According to r2SCAN+rVV10 with HSE06 band edges, Fm-3m NaCl(110) on P21/c LaTaO4(001), fit 2 has a valence band lineup (NaCl measured from LaTaO$_4$) of -0.403 eV and a conduction band lineup (NaCl measured from LaTaO$_4$) of 1.28 eV.

At the r2SCAN+rVV10 level, I-42d CdSnP2(100) on I-42d MgSiAs2(001) (remark: not checked against measurements) shows a valence band lineup (CdSnP$_2$ measured from MgSiAs$_2$) of 0.01 eV and a conduction band lineup (CdSnP$_2$ measured from MgSiAs$_2$) of -0.60 eV.

According to r2SCAN+rVV10 with HSE06 band edges, hafnium triselenide (001) (P2$_1$/m)/calcium titanate (100) (Pnma) has a valence band lineup (HfSe$_3$ measured from CaTiO$_3$) of 1.77 eV and a conduction band lineup (HfSe$_3$ measured from CaTiO$_3$) of -1.33 eV.